Simulation summary

Formula	Space group	Method	Total spin moment [μB per formula unit]
LaCeH2Br4	P-6m2	r²SCAN+rVV10	0.00
ZnCo2O4	P2/m	r2SCAN	0.00